{"formula": "CrN₂", "sg": "P6̄m2", "xc": "HSE06 + spin-orbit coupling", "Sa (undoped, 300 K) [μV/K]": 69, "Sa (undoped, 600 K) [μV/K]": 26, "Sa (undoped, 900 K) [μV/K]": 7, "undoped c-axis Seebeck coefficient at 300 K [μV/K]": 345, "undoped c-axis Seebeck coefficient at 600 K [μV/K]": 232, "undoped c-axis Seebeck coefficient at 900 K [μV/K]": 204}
{"formula": "hexagonal diamond Si", "sg": "P63/mmc", "xc": "HSE06 + spin-orbit coupling", "Sa (undoped, 600 K) [μV/K]": -348, "Sa (undoped, 900 K) [μV/K]": -269, "undoped c-axis Seebeck coefficient at 600 K [μV/K]": 305, "undoped c-axis Seebeck coefficient at 900 K [μV/K]": 207}
{"formula": "CdZnSe₂", "sg": "Cm", "xc": "r2SCAN + spin-orbit coupling", "S_undoped(900 K) [μV/K]": -520}
{"formula": "Cu₂CdGeSe₃S", "sg": "Cm", "xc": "r2SCAN + spin-orbit coupling", "remark": "The undoped crystal's own electrons and holes change the coefficient by 10 μV/K or more up to 10¹⁹ per cm³ at 600 K and up to 10²⁰ at 900 K, and the second set's often at heavier doping and lower temperature too. Those values, of which some even have their sign reversed, hang on the gap, and on giving electrons and holes the same relaxation time. r2SCAN usually makes a gap too narrow. HSE06 gives these bands a gap of 0.97 eV", "S_undoped(300 K) [μV/K]": -366, "S_undoped(600 K) [μV/K]": -171, "S_undoped(900 K) [μV/K]": -116}
{"formula": "MgHgTe2", "sg": "P-4m2", "xc": "r2SCAN + spin-orbit coupling", "remark": "The undoped crystal's own electrons and holes change the coefficient by 10 μV/K or more up to 10¹⁸ per cm³ at 900 K, and the second set's often at heavier doping and lower temperature too. Those values hang on the gap, and on giving electrons and holes the same relaxation time. r2SCAN usually makes a gap too narrow. HSE06 gives these bands a gap of 1.13 eV", "S_undoped(600 K) [μV/K]": -488, "S_undoped(900 K) [μV/K]": -324}
{"formula": "InCl", "sg": "Cmcm", "xc": "r2SCAN + spin-orbit coupling", "S_undoped(600 K) [μV/K]": -24, "S_undoped(900 K) [μV/K]": -44}
{"formula": "Ba₂MgAsP", "sg": "Cmc2₁", "xc": "HSE06 + spin-orbit coupling", "S_undoped(900 K) [μV/K]": -415}
{"formula": "As₂Se₃", "sg": "R3̄m", "xc": "HSE06 + spin-orbit coupling", "Sa (undoped, 600 K) [μV/K]": -288, "Sa (undoped, 900 K) [μV/K]": -193, "undoped c-axis Seebeck coefficient at 600 K [μV/K]": 355, "undoped c-axis Seebeck coefficient at 900 K [μV/K]": 198}
{"formula": "HfTi₂Pd₄As₄", "sg": "Pm", "xc": "r2SCAN + spin-orbit coupling", "remark": "The undoped crystal's own electrons and holes change the coefficient by 10 μV/K or more up to 10²⁰ per cm³ at 300 K, up to 10²¹ at 600 K and up to 10²¹ at 900 K, and the second set's often at heavier doping and lower temperature too. Those values, of which some even have their sign reversed, hang on the overlap, and on giving electrons and holes the same relaxation time. r2SCAN can close a real gap. HSE06 gives these bands no gap", "zero-doping Seebeck coefficient at 300 K in the third most conductive principal direction [μV/K]": -31, "zero-doping Seebeck coefficient at 600 K in the third most conductive principal direction [μV/K]": -32, "zero-doping Seebeck coefficient at 900 K in the third most conductive principal direction [μV/K]": -28}
{"formula": "GeSbS", "sg": "Pnna", "xc": "r2SCAN + spin-orbit coupling", "Sa (undoped, 900 K) [μV/K]": -604, "undoped b-axis Seebeck coefficient at 900 K [μV/K]": -570, "undoped c-axis Seebeck coefficient at 900 K [μV/K]": -696}
{"formula": "Ba₂YCu₅S₆", "sg": "C2/m", "xc": "r2SCAN + spin-orbit coupling", "remark": "The undoped crystal's own electrons and holes change the coefficient by 10 μV/K or more up to 10¹⁸ per cm³ at 900 K, and the second set's often at heavier doping and lower temperature too. Those values hang on the gap, and on giving electrons and holes the same relaxation time. r2SCAN usually makes a gap too narrow. HSE06 gives these bands a gap of 1.83 eV", "intrinsic S(600 K) along the σ_max axis [μV/K]": -328, "intrinsic S(900 K) along the σ_max axis [μV/K]": -304, "intrinsic S at T = 600 K along the principal axis with the second-largest σ [μV/K]": -709, "intrinsic S at T = 900 K along the principal axis with the second-largest σ [μV/K]": -554, "zero-doping Seebeck coefficient at 600 K in the third most conductive principal direction [μV/K]": 872, "zero-doping Seebeck coefficient at 900 K in the third most conductive principal direction [μV/K]": 452}
{"formula": "PtSnTe", "sg": "Pca2₁", "xc": "r2SCAN + spin-orbit coupling", "remark": "The undoped crystal's own electrons and holes change the coefficient by 10 μV/K or more up to 10¹⁹ per cm³ at 300 K, up to 10²⁰ at 600 K and up to 10²⁰ at 900 K, and the second set's often at heavier doping and lower temperature too. Those values hang on the gap, and on giving electrons and holes the same relaxation time. r2SCAN usually makes a gap too narrow. HSE06 gives these bands a gap of 0.17 eV", "undoped c-axis Seebeck coefficient at 300 K [μV/K]": 41, "undoped c-axis Seebeck coefficient at 600 K [μV/K]": 46, "undoped c-axis Seebeck coefficient at 900 K [μV/K]": 14}
{"formula": "SrS₃", "sg": "Aea2", "xc": "r2SCAN + spin-orbit coupling", "Sa (undoped, 900 K) [μV/K]": 679, "undoped b-axis Seebeck coefficient at 900 K [μV/K]": 93, "undoped c-axis Seebeck coefficient at 900 K [μV/K]": -52}
{"formula": "AuIrSe₂", "sg": "R3̄m", "xc": "r2SCAN + spin-orbit coupling", "remark": "The undoped crystal's own electrons and holes change the coefficient by 10 μV/K or more up to 10¹⁸ per cm³ at 600 K and up to 10¹⁹ at 900 K, and the second set's often at heavier doping and lower temperature too. Those values, of which some even have their sign reversed, hang on the gap, and on giving electrons and holes the same relaxation time. r2SCAN usually makes a gap too narrow. HSE06 gives these bands a gap of 1.40 eV", "S_undoped(600 K) [μV/K]": -382, "S_undoped(900 K) [μV/K]": -282}
{"formula": "HfAl₄C₄", "sg": "P3̄m1", "xc": "r2SCAN + spin-orbit coupling", "remark": "The undoped crystal's own electrons and holes change the coefficient by 10 μV/K or more up to 10²¹ per cm³ at 300 K, up to 10²¹ at 600 K and up to 10²¹ at 900 K, and the second set's often at heavier doping and lower temperature too. Those values, of which some even have their sign reversed, hang on the overlap, and on giving electrons and holes the same relaxation time. r2SCAN can close a real gap", "Sa (undoped, 300 K) [μV/K]": 1, "Sa (undoped, 600 K) [μV/K]": 0}
{"formula": "Zr₃Ni₄Ge₄", "sg": "Immm", "xc": "HSE06 + spin-orbit coupling", "S_undoped(300 K) [μV/K]": 10, "S_undoped(600 K) [μV/K]": 19, "S_undoped(900 K) [μV/K]": 20}
{"formula": "W₇MoSe₁₆", "sg": "P6̄m2", "xc": "r2SCAN + spin-orbit coupling", "remark": "The undoped crystal's own electrons and holes change the coefficient by 10 μV/K or more up to 10¹⁸ per cm³ at 900 K, and the second set's often at heavier doping and lower temperature too. Those values hang on the gap, and on giving electrons and holes the same relaxation time. r2SCAN usually makes a gap too narrow. HSE06 gives these bands a gap of 1.40 eV", "undoped c-axis Seebeck coefficient at 600 K [μV/K]": -332, "undoped c-axis Seebeck coefficient at 900 K [μV/K]": -228}
{"formula": "Sr₃GeO", "sg": "Imma", "xc": "r2SCAN + spin-orbit coupling", "remark": "The undoped crystal's own electrons and holes change the coefficient by 10 μV/K or more up to 10¹⁸ per cm³ at 600 K and up to 10¹⁹ at 900 K, and the second set's often at heavier doping and lower temperature too. Those values hang on the gap, and on giving electrons and holes the same relaxation time. r2SCAN usually makes a gap too narrow. HSE06 gives these bands a gap of 0.56 eV", "S_undoped(300 K) [μV/K]": -8, "S_undoped(600 K) [μV/K]": -1, "S_undoped(900 K) [μV/K]": 3}
{"formula": "CaGeSe₂", "sg": "Pm", "xc": "HSE06 + spin-orbit coupling", "S_undoped(600 K) [μV/K]": -71, "S_undoped(900 K) [μV/K]": -61}
{"formula": "Hf₂Pd₂InBi", "sg": "I4̄2d", "xc": "r2SCAN + spin-orbit coupling", "remark": "The undoped crystal's own electrons and holes change the coefficient by 10 μV/K or more up to 10¹⁹ per cm³ at 600 K and up to 10²⁰ at 900 K, and the second set's often at heavier doping and lower temperature too. Those values, of which some even have their sign reversed, hang on the gap, and on giving electrons and holes the same relaxation time. HSE06 gives these bands a gap of 0.46 eV", "Sa (undoped, 300 K) [μV/K]": -147, "Sa (undoped, 600 K) [μV/K]": -54, "Sa (undoped, 900 K) [μV/K]": -42, "undoped c-axis Seebeck coefficient at 300 K [μV/K]": -36, "undoped c-axis Seebeck coefficient at 600 K [μV/K]": -44, "undoped c-axis Seebeck coefficient at 900 K [μV/K]": -30}
{"formula": "Hf2ZrNiPd3As4", "sg": "Pm", "xc": "r2SCAN + spin-orbit coupling", "remark": "The undoped crystal's own electrons and holes change the coefficient by 10 μV/K or more up to 10²⁰ per cm³ at 300 K, up to 10²¹ at 600 K and up to 10²¹ at 900 K, and the second set's often at heavier doping and lower temperature too. Those values, of which some even have their sign reversed, hang on the overlap, and on giving electrons and holes the same relaxation time. r2SCAN can close a real gap. HSE06 gives these bands no gap", "intrinsic S(300 K) along the σ_max axis [μV/K]": -7, "intrinsic S(600 K) along the σ_max axis [μV/K]": 12, "intrinsic S(900 K) along the σ_max axis [μV/K]": 24, "intrinsic S at T = 300 K along the principal axis with the second-largest σ [μV/K]": -15, "intrinsic S at T = 600 K along the principal axis with the second-largest σ [μV/K]": -23, "intrinsic S at T = 900 K along the principal axis with the second-largest σ [μV/K]": -36}
{"formula": "Ag2SnSiS4", "sg": "Pmn21", "xc": "r2SCAN + spin-orbit coupling", "Sa (undoped, 900 K) [μV/K]": 604, "undoped b-axis Seebeck coefficient at 900 K [μV/K]": 63, "undoped c-axis Seebeck coefficient at 900 K [μV/K]": -939}
{"formula": "PtSi₃As₂", "sg": "P1", "xc": "HSE06 + spin-orbit coupling", "intrinsic S(600 K) along the σ_max axis [μV/K]": -408, "intrinsic S(900 K) along the σ_max axis [μV/K]": -300, "intrinsic S at T = 600 K along the principal axis with the second-largest σ [μV/K]": 163, "zero-doping Seebeck coefficient at 600 K in the third most conductive principal direction [μV/K]": -319, "zero-doping Seebeck coefficient at 900 K in the third most conductive principal direction [μV/K]": -244}
{"formula": "Ca₄BiNTe", "sg": "Cmcm", "xc": "r2SCAN + spin-orbit coupling", "remark": "The undoped crystal's own electrons and holes change the coefficient by 10 μV/K or more up to 10¹⁸ per cm³ at 900 K, and the second set's often at heavier doping and lower temperature too. Those values hang on the gap, and on giving electrons and holes the same relaxation time. r2SCAN usually makes a gap too narrow. HSE06 gives these bands a gap of 0.87 eV", "S_undoped(300 K) [μV/K]": 58, "S_undoped(600 K) [μV/K]": -5, "S_undoped(900 K) [μV/K]": -16}
{"formula": "Ca₂Bi₂O₂S₃", "sg": "C2/m", "xc": "HSE06 + spin-orbit coupling", "S_undoped(900 K) [μV/K]": -60}
{"formula": "half-Heusler VRuSb", "xc": "r2SCAN + spin-orbit coupling", "remark": "The undoped crystal's own electrons and holes change the coefficient by 10 μV/K or more up to 10¹⁹ per cm³ at 600 K and up to 10²⁰ at 900 K, and the second set's often at heavier doping and lower temperature too. Those values, of which some even have their sign reversed, hang on the gap, and on giving electrons and holes the same relaxation time. HSE06 gives these bands a gap of 1.05 eV", "S_undoped(300 K) [μV/K]": -142, "S_undoped(600 K) [μV/K]": -54, "S_undoped(900 K) [μV/K]": -28}
{"formula": "SbSBr", "sg": "Pnma", "xc": "r2SCAN + spin-orbit coupling", "undoped b-axis Seebeck coefficient at 900 K [μV/K]": -860, "undoped c-axis Seebeck coefficient at 900 K [μV/K]": -442}
{"formula": "AuGe₂S₂", "sg": "C2/m", "xc": "r2SCAN + spin-orbit coupling", "remark": "The undoped crystal's own electrons and holes change the coefficient by 10 μV/K or more up to 10²¹ per cm³ at 300 K, up to 10²¹ at 600 K and up to 10²¹ at 900 K, and the second set's often at heavier doping and lower temperature too. Those values hang on the overlap, and on giving electrons and holes the same relaxation time. r2SCAN can close a real gap. HSE06 gives these bands no gap", "intrinsic S(300 K) along the σ_max axis [μV/K]": 20, "intrinsic S(600 K) along the σ_max axis [μV/K]": 25, "intrinsic S(900 K) along the σ_max axis [μV/K]": 26, "intrinsic S at T = 300 K along the principal axis with the second-largest σ [μV/K]": 17, "intrinsic S at T = 600 K along the principal axis with the second-largest σ [μV/K]": 23, "intrinsic S at T = 900 K along the principal axis with the second-largest σ [μV/K]": 20}
{"formula": "ZnMoN2", "sg": "P63/mmc", "xc": "r2SCAN + spin-orbit coupling", "remark": "The undoped crystal's own electrons and holes change the coefficient by 10 μV/K or more up to 10¹⁹ per cm³ at 600 K and up to 10¹⁹ at 900 K, and the second set's often at heavier doping and lower temperature too. Those values, of which some even have their sign reversed, hang on the gap, and on giving electrons and holes the same relaxation time. r2SCAN usually makes a gap too narrow. HSE06 gives these bands a gap of 0.98 eV", "Sa (undoped, 600 K) [μV/K]": -95, "Sa (undoped, 900 K) [μV/K]": -76, "undoped c-axis Seebeck coefficient at 300 K [μV/K]": -362, "undoped c-axis Seebeck coefficient at 600 K [μV/K]": -234, "undoped c-axis Seebeck coefficient at 900 K [μV/K]": -181}
{"formula": "CuAlTeS", "sg": "Cc", "xc": "r2SCAN + spin-orbit coupling", "S_undoped(900 K) [μV/K]": -524}
{"formula": "CdIn₄Sb₄Se", "sg": "R3m", "xc": "r2SCAN + spin-orbit coupling", "remark": "The undoped crystal's own electrons and holes change the coefficient by 10 μV/K or more up to 10¹⁸ per cm³ at 300 K, up to 10¹⁹ at 600 K and up to 10²⁰ at 900 K, and the second set's often at heavier doping and lower temperature too. Those values, of which some even have their sign reversed, hang on the gap, and on giving electrons and holes the same relaxation time. r2SCAN can close a real gap. HSE06 gives these bands a gap of 0.09 eV", "S_undoped(300 K) [μV/K]": -26, "S_undoped(600 K) [μV/K]": -46, "S_undoped(900 K) [μV/K]": -60}
{"formula": "BiInSe₂", "sg": "R3m", "xc": "HSE06 + spin-orbit coupling", "Sa (undoped, 300 K) [μV/K]": -17, "Sa (undoped, 600 K) [μV/K]": -9, "Sa (undoped, 900 K) [μV/K]": 4, "undoped c-axis Seebeck coefficient at 300 K [μV/K]": 51, "undoped c-axis Seebeck coefficient at 600 K [μV/K]": 123, "undoped c-axis Seebeck coefficient at 900 K [μV/K]": 122}